crystal  space group  method  result
HfN  P63/mmc  r2SCAN meta-GGA  ⟨V_Bader⟩(Hf) 11.7 Å^3; ⟨V_Bader⟩(N) 11.5 Å^3
Y3Pd8In  R3m  r2SCAN meta-GGA  ⟨V_Bader⟩(Y) 15.4 Å^3; ⟨V_Bader⟩(Pd) 19.3 Å^3; ⟨V_Bader⟩(In) 20.6 Å^3
stannite Cu2HgSnSe4  I-42m  r2SCAN meta-GGA  ⟨V_Bader⟩(Cu) 15.6 Å^3; ⟨V_Bader⟩(Hg) 26.6 Å^3; ⟨V_Bader⟩(Sn) 22.4 Å^3; ⟨V_Bader⟩(Se) 29.3 Å^3
La₄Al  I4/m, #87  r2SCAN meta-GGA  ⟨V_Bader⟩(La) 30.9 Å^3; ⟨V_Bader⟩(Al) 35.2 Å^3
C₁₆H₁₄NPS₂  Pc, #7  r²SCAN+rVV10  ⟨V_Bader⟩(C) 11.3 Å^3; ⟨V_Bader⟩(H) 6.7 Å^3; ⟨V_Bader⟩(P) 18.9 Å^3; ⟨V_Bader⟩(N) 11.6 Å^3; ⟨V_Bader⟩(S) 28.8 Å^3
β-tantalum metal  P4̄2₁m, #113  r2SCAN meta-GGA  ⟨V_Bader⟩(Ta) 18.4 Å^3
Ti₁₀CuSn₆  P3̄1m, #162  r2SCAN meta-GGA  ⟨V_Bader⟩(Ti) 12.7 Å^3; ⟨V_Bader⟩(Cu) 20.2 Å^3; ⟨V_Bader⟩(Sn) 28.0 Å^3
ScZr₄Cu  P4/mmm, #123  r2SCAN meta-GGA  ⟨V_Bader⟩(Sc) 15.9 Å^3; ⟨V_Bader⟩(Zr) 23.1 Å^3; ⟨V_Bader⟩(Cu) 19.7 Å^3
C₁₄H₁₄MnN₁₀  P2₁/c, #14  r²SCAN+rVV10  ⟨V_Bader⟩(Mn) 9.8 Å^3; ⟨V_Bader⟩(C) 9.9 Å^3; ⟨V_Bader⟩(N) 13.9 Å^3; ⟨V_Bader⟩(H) 6.4 Å^3
Mg₄In₃  P6₃/m, #176  r2SCAN meta-GGA  ⟨V_Bader⟩(Mg) 10.5 Å^3; ⟨V_Bader⟩(In) 39.7 Å^3
Sc₂Zn₃In₃  P6̄m2, #187  r2SCAN meta-GGA  ⟨V_Bader⟩(Sc) 12.4 Å^3; ⟨V_Bader⟩(Zn) 19.4 Å^3; ⟨V_Bader⟩(In) 24.3 Å^3
CaLaPt  Amm2  r2SCAN meta-GGA  ⟨V_Bader⟩(Ca) 20.2 Å^3; ⟨V_Bader⟩(La) 30.4 Å^3; ⟨V_Bader⟩(Pt) 43.6 Å^3
Nb₂Rh₅Pt₅  C2/m, #12  r2SCAN meta-GGA  ⟨V_Bader⟩(Nb) 11.5 Å^3; ⟨V_Bader⟩(Rh) 14.5 Å^3; ⟨V_Bader⟩(Pt) 16.7 Å^3
CrIrO₄  I4₁md, #109  r²SCAN+U  ⟨V_Bader⟩(Cr) 7.3 Å^3; ⟨V_Bader⟩(Ir) 11.4 Å^3; ⟨V_Bader⟩(O) 10.6 Å^3
Cs₄CeY₃Se₈  R3̄m, #166  r²SCAN+rVV10  ⟨V_Bader⟩(Cs) 37.3 Å^3; ⟨V_Bader⟩(Ce) 21.2 Å^3; ⟨V_Bader⟩(Y) 15.6 Å^3; ⟨V_Bader⟩(Se) 38.3 Å^3
CsTlMnBr₄  P2₁/m, #11  r²SCAN+U+rVV10  ⟨V_Bader⟩(Cs) 39.6 Å^3; ⟨V_Bader⟩(Tl) 31.7 Å^3; ⟨V_Bader⟩(Mn) 14.1 Å^3; ⟨V_Bader⟩(Br) 39.6 Å^3
Ta₃TeI₄Cl₃  P3m1, #156  r²SCAN+rVV10  ⟨V_Bader⟩(Ta) 14.9 Å^3; ⟨V_Bader⟩(Te) 34.7 Å^3; ⟨V_Bader⟩(I) 39.1 Å^3; ⟨V_Bader⟩(Cl) 28.2 Å^3
Ca(O₂)₂ (calcium superoxide)  P2/m, #10  r²SCAN+rVV10  ⟨V_Bader⟩(Ca) 11.2 Å^3; ⟨V_Bader⟩(O) 13.8 Å^3
Pd₆AuZn  P4/mmm, #123  r2SCAN meta-GGA  ⟨V_Bader⟩(Pd) 15.3 Å^3; ⟨V_Bader⟩(Au) 17.2 Å^3; ⟨V_Bader⟩(Zn) 11.1 Å^3
NiCu  Pmmn, #59  r2SCAN meta-GGA  ⟨V_Bader⟩(Ni) 10.9 Å^3; ⟨V_Bader⟩(Cu) 10.9 Å^3
MgGa₃Al₂  Cmmm, #65  r2SCAN meta-GGA  ⟨V_Bader⟩(Mg) 6.1 Å^3; ⟨V_Bader⟩(Ga) 21.9 Å^3; ⟨V_Bader⟩(Al) 15.8 Å^3
Tl₂Ni₃S₄  Fmmm, #69  r2SCAN meta-GGA  ⟨V_Bader⟩(Tl) 28.9 Å^3; ⟨V_Bader⟩(Ni) 12.2 Å^3; ⟨V_Bader⟩(S) 23.1 Å^3
ZnAl2Te4  I-4  r²SCAN+rVV10  ⟨V_Bader⟩(Zn) 17.0 Å^3; ⟨V_Bader⟩(Al) 8.5 Å^3; ⟨V_Bader⟩(Te) 44.7 Å^3
Li₂CoP₂O₇  C2/c, #15  r²SCAN+U  ⟨V_Bader⟩(Li) 3.1 Å^3; ⟨V_Bader⟩(Co) 12.4 Å^3; ⟨V_Bader⟩(P) 2.9 Å^3; ⟨V_Bader⟩(O) 17.4 Å^3